Simulation summary

| compound | functional | result |
|---|---|---|
| boron phosphide (111)B on top of hexagonal boron nitride (0001) | r²SCAN+rVV10 with HSE06 band edges | VBM of BP relative to BN 1.02 eV; CBM of BP relative to BN -2.55 eV |
| KLaTe2(0001) on top of ditellurium pentoxide (10-1), coincidence cell 3 | r²SCAN+rVV10 with HSE06 band edges | VBM of KLaTe2 relative to Te2O5 2.37 eV; CBM of KLaTe2 relative to Te2O5 0.997 eV |